Simulation summary

Task: estimate the DFT-r2SCAN result for PuNiGa (space group P-62m).
Answer: minimum Ni–Ga interatomic distance 2.53 Å and minimum Pu–Ni interatomic distance 2.82 Å

Task: estimate the DFT-r2SCAN result for Sr₂ZnO₃ (space group Immm).
Answer: me* along a 0.47 m_0, electron mass parallel to the b-axis 0.54 m_0 and conduction-band effective mass along c 0.67 m_0

Q: What does DFT-HSE06 give for Se3S (space group P3121)?
A: The theoretical minimum vertical gap between the valence and conduction bands is 2.48 eV.

Task: estimate the r²SCAN+rVV10 result for the RuAs₂(001) (Pnnm)/HfO₂(101) (P4₂/nmc) interface.
Answer: ideal work of separation 1.03 J m⁻², closest atomic contact across the interface 1.91 Å and interface dipole potential 0.732 eV

Task: estimate the r²SCAN+rVV10 result for C₁₀H₈Cl₂O₃ (space group Cc).
Answer: average electron effective mass 7.20 m_0

Q: What does r²SCAN+U give for pyrochlore Lu₂V₂O₇?
A: The lutetium phonon band centre is 106 cm-1, the vanadium phonon band centre is 272 cm-1 and the oxygen phonon band centre is 414 cm-1.

Q: What does DFT-r2SCAN give for kesterite-type Cu₂ZnSiSe₄ (remark: signs depend on the cell's orientation)?
A: The nonlinear optical coefficient d14 is -26.1 pm/V and the nonlinear optical coefficient d31 is -23.2 pm/V.

Q: What does DD-RSH-CAM give for a Se monovacancy (V_{Se}) in GeSe₂ (space group Fdd2) (remark: From another starting structure this defect rearranged the whole cell, so a lower form exists, its energies are upper limits, and its levels may be wrong)?
A: The double donor level (+2/+1) above Ev is 0.96 eV, the double donor level (+2/+1) below Ec is 2.06 eV, the donor level (+1/0) above Ev is 0.97 eV, the donor level (+1/0) below Ec is 2.04 eV, the acceptor level (0/-1) above Ev is 2.17 eV and the acceptor level (0/-1) below Ec is 0.85 eV.

Task: estimate the r²SCAN+U result for LiCeSn₂Br₈ (space group P2/m).
Answer: average QTAIM charge of Li 0.92 e, average QTAIM charge of Ce 2.00 e, average QTAIM charge of Sn 1.22 e and average QTAIM charge of Br -0.67 e

Task: estimate the DFT-r2SCAN result for Mn2FeAl3 (space group C2/m).
Answer: average volume per atom 14 Å³/atom

Q: What does PET-OMat-S (machine-learned potential) give for Co2Ga2Ge (space group P-3m1) (-2% biaxial strain in the (0001) plane)?
A: The strain-induced change in total energy is 10.19 meV/atom and the average in-plane stress (σxx + σyy)/2 (tensile > 0) is -6.028 GPa.

Task: estimate the HSE06+BSE result for SrPbZn2Cl8 (space group I-4).
Answer: exciton binding energy (lowest direct state) 0.735 eV, lowest dipole-allowed exciton energy 4.756 eV, absorption edge at α = 10 μm⁻¹ 4.571 eV, spectral reflectance at 589 nm 12.35 % and refractive index n (λ = 589 nm) 2.083

Task: estimate the DFT-r2SCAN result for LaMgNiAl (space group Amm2).
Answer: density of states at the Fermi level 0.43 per eV per atom

Q: What does r²SCAN+rVV10 give for C₁₂H₁₀Br₂Te (space group I4₁)?
A: The theoretical minimum vertical gap between the valence and conduction bands is 3.14 eV and the theoretical band gap including spin-orbit coupling is 2.95 eV.

Task: estimate the r²SCAN+rVV10 result for C₁₀H₁₈Cl₃N₂O₅Tb (space group P-1).
Answer: electron DOS effective mass 4.6 m_0, effective density of states at the conduction band edge at 300 K 2.5e+20 per cm³, energy offset of the second conduction band from the first 0.06 eV, effective hole mass 7.7 m_0, valence band DOS mass 8.4 m_0 and NV (300 K) 6.1e+20 per cm³

In experiments on OsO2 (P42/mnm), the density is 11.37 g/cm³ (tetragonal, 294 K) and the cohesive energy is 5.47 eV per atom (heats of formation).
Task: estimate the DFT-r2SCAN result for OsO2 (space group P42/mnm).
Answer: theoretical density 11.49 g cm⁻³, decomposition energy ΔEd (compound minus competing phases) -34 meV/atom, cohesive energy (E_coh) 5.61 eV per atom and density of states at the Fermi energy 0.31 per eV per atom

Q: What does r²SCAN+rVV10 give for ThSnCl₆ (space group P-31c)?
A: The ΔE_hull is 75 meV/atom, the cohesive energy (E_coh) is 4.21 eV per atom, the theoretical density is 3.85 g cm⁻³ and the formation energy E_f calculated with spin–orbit coupling (SOC) is -1.995 eV per atom.

Task: estimate the r²SCAN+rVV10 result for CsK2Np3S8 (space group Pc).
Answer: number of electrons in occupied 5p states per Cs atom 6.0, DOS-weighted average of E − E_VBM over occupied Cs 5p states -7.99 eV, number of electrons in occupied 3p states per K atom 6.0, DOS-weighted average of E − E_VBM over occupied K 3p states -13.48 eV, number of electrons in occupied 6d states per Np atom 2.3 and number of electrons in occupied 5f states per Np atom 3.9

Q: What does BEEF-vdW give for cubic perovskite KNiF₃?
A: The C33 is 124 GPa, the C44 is 34.9 GPa and the C66 is 34.9 GPa.

Q: What does DFT-r2SCAN give for ThP (space group Fm-3m)?
A: The bare Drude plasma energy is 5.63 eV, the lowest plasmon frequency is 5.68 eV, the solar absorptance at zero transmittance is 49 %, the T_lum (film thickness 10 nm) is 69 % and the mean interband ε″ (800–2500 nm) is 5.9.

Task: estimate the r²SCAN+rVV10 shifted to the HSE06 gap result for Rb₂Na₂P₂Se₆ (space group C2/m).
Answer: long-wavelength limit of the optical refractive index n∞ 2.11, ion-clamped dielectric constant 4.44, refractive index n (λ = 589 nm) 2.21, optical birefringence (λ → ∞) 0.174, birefringence at a wavelength of 589 nm 0.204 and Abbe number Vd 14

Task: estimate the DFT-r2SCAN result for Ag3Zn6Ga2BO12 (space group I222) (+0.75% biaxial strain in the (010) plane).
Answer: strain-induced change in total energy 0.454 meV/atom and average in-plane stress (σxx + σyy)/2 (tensile > 0) 0.829 GPa

Q: What does DFT-r2SCAN give for Sr₂Pd₃InGe₄ (space group C222)?
A: The lattice parameter a is 6.181 Å, the unit-cell parameter b is 6.207 Å and the unit-cell edge length c is 10.78 Å.

Q: What does DFT-r2SCAN give for SrMgZn2Ge2 (space group P-3m1)?
A: The interband ε2 at 3 eV is 22 and the interband ε2 at 5 eV is 5.7.